Computed values

When Nd2(C2H10N2)(SO4)4 (P-1, No. 2) is calculated with r2SCAN+D4, the volume of the unit cell (36 atoms) is 370.8 Å³.

We ran r2SCAN meta-GGA on NaCuSe (F-43m, No. 216) and found that its unit cell volume is 221.3 Å³ and its number of formula units Z is 4.

When CaHfAg2Sn4 (P4/mmm, No. 123) is calculated with PET-OMAD-S (machine-learned potential), the cell volume is 174.0 Å³, the number of atoms in the cell is 8 and the volume per atom is 21.75 Å³.

When Fe4Ru8MgInGa2 (I4/mmm, No. 139) is calculated with MACE-MPA-0 (machine-learned potential), the cell volume is 449.0 Å³, the number of formula units Z is 2 and the volume per atom is 14.03 Å³.

When Ba3Cr2O8 (R-3m) is calculated with PBE+D3, the unit-cell volume (hexagonal axes, 39 atoms) is 610.7 Å³.

When MoNi3 (Pmmn, No. 59) is calculated with optB88-vdW, the unit-cell volume is 95.19 Å³ and the number of atoms in the cell is 8.

We ran PET-MAD-S 1.6+D3(BJ) (machine-learned potential) on zinc-blende gallium(III) phosphide (F-43m, No. 216) and found that its unit cell volume (Z = 4) is 159.3 Å³.

We ran r2SCAN meta-GGA on ZrGeSi2O8 (C2, No. 5) and found that its unit-cell volume is 391.0 Å³ and its number of formula units Z is 2.

When WMoS2Se2 (P-6m2) is calculated with PET-MAD-S 1.6+D3(BJ) (machine-learned potential), the unit cell volume is 114.9 Å³ and the number of formula units Z is 1.

We ran PET-OMat-S+D3(BJ) (machine-learned potential) on C22H10Cl4N2 (P-1, No. 2) and found that its unit cell volume is 468.5 Å³ and its number of formula units Z is 1.

We ran r2SCAN meta-GGA on Cs3Si2O3(OH)5 (Cm, No. 8) and found that its cell volume V (Z = 2) is 564.8 Å³ and its volume per atom is 15.69 Å³.

When Li2SrNb2O7 (Cmcm) is calculated with PET-OMat-S (machine-learned potential), the unit cell volume (48 atoms) is 587.7 Å³.

We ran r2SCAN meta-GGA on LiMgPtAs (F-43m, No. 216) and found that its volume of the unit cell (Z = 4) is 244.0 Å³ and its volume per atom is 15.25 Å³.

When BaCa3Zn2 (P4mm, No. 99) is calculated with GGA-PBEsol, the unit cell volume (6 atoms) is 187.7 Å³ and the volume per atom is 31.28 Å³.

We ran GGA-PBE on Ag2CdPb (Pmm2, No. 25) and found that its conventional cell volume is 89.01 Å³, its number of atoms in the cell is 4 and its volume per atom is 22.25 Å³.

When CuFe5O8 (R-3m, No. 166) is calculated with r2SCAN meta-GGA, the unit cell volume (hexagonal axes) is 436.8 Å³ and the number of atoms in the cell is 42.

We ran r2SCAN meta-GGA on Ca2RhIrO6 (C2/m) and found that its conventional cell volume (20 atoms) is 224.2 Å³ and its volume per atom is 11.21 Å³.

We ran GGA-PBEsol on TiPtSi2 (Pmn21) and found that its unit cell volume is 113.8 Å³ and its number of formula units Z is 2.

We ran r2SCAN meta-GGA on Pb3HfZr2O9 (Cmmm, No. 65) and found that its unit cell volume is 428.7 Å³ and its number of formula units Z is 2.

We ran r2SCAN meta-GGA on Ca2PtAu (Fm-3m, No. 225) and found that its unit-cell volume (16 atoms) is 353.9 Å³.

When Te5Se3 (I4/mmm, No. 139) is calculated with PET-OMAD-S (machine-learned potential), the unit cell volume is 438.3 Å³, the number of atoms in the cell is 16 and the volume per atom is 27.39 Å³.

We ran r2SCAN meta-GGA on Li13Cr3Mn2Si10HF10 (P4/mmm, No. 123) and found that its unit cell volume (39 atoms) is 387.7 Å³.

We ran r2SCAN+D4 on K2CuGaF6 (C2/m) and found that its volume of the unit cell is 355.6 Å³ and its number of formula units Z is 2.

We ran r2SCAN meta-GGA on LiLu2NS2 (P-3m1, No. 164) and found that its volume of the conventional unit cell (6 atoms) is 100.7 Å³ and its volume per atom is 16.79 Å³.